First-principles data

InCe2Na3S6 (space group C2/m) by DFT (r2SCAN) → n(Ce 5d) per atom summed over filled states 1.7, n(Ce 4f) per atom summed over filled states 1.2, occupied Ce 4f band center relative to the valence band maximum -0.28 eV, n(In 5s) per atom summed over filled states 0.9, occupied In 5s band center relative to the valence band maximum -7.10 eV, n(In 5p) per atom summed over filled states 1.5
Hf2MnCaN4 (space group Cmcm) by DFT (r2SCAN) → n(Mn 3d) per atom summed over filled states 5.4, centre of gravity of the occupied Mn 3d states with respect to the Fermi energy -2.88 eV, n(Hf 5d) per atom summed over filled states 2.1, centre of gravity of the occupied Hf 5d states with respect to the Fermi energy -4.27 eV, n(N 2p) per atom summed over filled states 4.3, centre of gravity of the occupied N 2p states with respect to the Fermi energy -3.98 eV
Ca2TiPt7P3 (space group I-4m2) by DFT (r2SCAN) → n(Ti 3d) per atom summed over filled states 2.7, centre of gravity of the occupied Ti 3d states with respect to the Fermi energy -3.41 eV, n(Pt 5d) per atom summed over filled states 8.9, centre of gravity of the occupied Pt 5d states with respect to the Fermi energy -4.20 eV, n(P 3p) per atom summed over filled states 3.9, centre of gravity of the occupied P 3p states with respect to the Fermi energy -5.00 eV
GaAg2BaGe (space group P4/nmm) by DFT (r2SCAN) → n(Ga 4p) per atom summed over filled states 2.4, centre of gravity of the occupied Ga 4p states with respect to the Fermi energy -2.40 eV, n(Ge 4s) per atom summed over filled states 1.7, centre of gravity of the occupied Ge 4s states with respect to the Fermi energy -8.21 eV, n(Ge 4p) per atom summed over filled states 3.5, centre of gravity of the occupied Ge 4p states with respect to the Fermi energy -2.08 eV
HgCuAgSiS4 (space group I-4) by DFT (r2SCAN) → n(Ag 4d) per atom summed over filled states 9.8, occupied Ag 4d band center relative to the valence band maximum -3.35 eV, n(Cu 3d) per atom summed over filled states 9.8, occupied Cu 3d band center relative to the valence band maximum -1.45 eV, n(Hg 5d) per atom summed over filled states 10, occupied Hg 5d band center relative to the valence band maximum -7.06 eV
ScNaK2F6 (space group I4/m) by DFT (r2SCAN) → n(K 3p) per atom summed over filled states 6.0, occupied K 3p band center relative to the valence band maximum -9.38 eV, n(Sc 3d) per atom summed over filled states 1.1, occupied Sc 3d band center relative to the valence band maximum -1.57 eV, n(F 2p) per atom summed over filled states 5.7, occupied F 2p band center relative to the valence band maximum -0.88 eV
InZnZr (space group Amm2) by DFT (r2SCAN) → n(Zr 4d) per atom summed over filled states 3.4, centre of gravity of the occupied Zr 4d states with respect to the Fermi energy -1.64 eV, n(Zn 3d) per atom summed over filled states 9.9, centre of gravity of the occupied Zn 3d states with respect to the Fermi energy -7.25 eV, n(In 5s) per atom summed over filled states 1.2, centre of gravity of the occupied In 5s states with respect to the Fermi energy -5.93 eV
Ti2Mn4Ge3C3 (space group C2/c) by DFT (r2SCAN) → n(Ge 4p) per atom summed over filled states 2.9, centre of gravity of the occupied Ge 4p states with respect to the Fermi energy -3.83 eV, n(C 2p) per atom summed over filled states 3.5, centre of gravity of the occupied C 2p states with respect to the Fermi energy -4.24 eV
C9H14AgN3O5 (space group P-1) by r2SCAN+rVV10 → n(N 2p) per atom summed over filled states 3.3, occupied N 2p band center relative to the valence band maximum -6.47 eV, n(H 1s) per atom summed over filled states 0.6, occupied H 1s band center relative to the valence band maximum -6.57 eV
Sn2VZr8 (space group Immm) by DFT (r2SCAN) → n(Sn 5p) per atom summed over filled states 3.0, centre of gravity of the occupied Sn 5p states with respect to the Fermi energy -2.89 eV
CdMgCaF6 (space group P42nm) by DFT (r2SCAN) → n(Cd 4d) per atom summed over filled states 10, occupied Cd 4d band center relative to the valence band maximum -4.50 eV, n(F 2p) per atom summed over filled states 5.8, occupied F 2p band center relative to the valence band maximum -1.47 eV
Au4Ba3Ge4 (space group Immm) by DFT (r2SCAN) → n(Ge 4p) per atom summed over filled states 3.4, centre of gravity of the occupied Ge 4p states with respect to the Fermi energy -2.57 eV